Calculated properties

Ca4O3F2 (C2/m) by r2SCAN+D4 -> unit cell volume (Z = 2) 272.9 Å³